DFT results

cadmium silicon diphosphide in Pna21, no. 33 by TASK => calculated TASK lowest direct band gap minus fundamental band gap 0.00 eV
GaSiTe in R-3m by TASK => calculated TASK lowest direct band gap minus fundamental band gap 0.41 eV